Simulation summary

CaScAu (space group P-62m)
functional: HSE06
unit cell volume (Z = 3): 223.7 Å³